DFT results

We ran vdW-DF2 on the niobium molybdenum tungsten selenide NbMoWSe₆ (Cm, #8) (remark: doubtful: it includes the strain energy of another functional's geometry) and found that its alloy formation enthalpy from the Cm parent compounds NbMo₂Se₆ and NbW₂Se₆ is -1.647 meV atom⁻¹.